Simulation summary

r²SCAN predicts that Rb4OsO4 in C2/m has a volume of the unit cell of 387.4 Å³, a number of formula units Z of 2 and a volume per atom of 21.52 Å³.
PET-OMAD-S (machine-learned potential) predicts that Ga5N2As2Sb in R3m has a unit cell volume (hexagonal axes, 30 atoms) of 564.7 Å³.
GGA-PBEsol gives Cr₈Ru₅ in R-3m a cell volume V (hexagonal axes, 39 atoms) of 477.6 Å³.
r²SCAN predicts that La₃RuIn₃Ge₂ in P-62m has a unit cell volume of 222.2 Å³ and a number of atoms in the cell of 9.
r²SCAN+rVV10 gives CoTiO2(OH)3 in P1 a cell volume V (Z = 2) of 167.8 Å³ and a volume per atom of 8.390 Å³.
GGA-PBE gives NaLiS₂ in P3m1 a unit cell volume of 159.0 Å³, a number of atoms in the cell of 8 and a volume per atom of 19.88 Å³.
r²SCAN+rVV10 predicts that reedmergnerite (NaSi₃BO₈) has a unit cell volume (26 atoms) of 289.9 Å³ and a volume per atom of 11.15 Å³.
PET-OMat-S (machine-learned potential) gives Ti₃SiSe₈ in C2/m a unit cell volume (Z = 2) of 523.1 Å³ and a volume per atom of 21.80 Å³.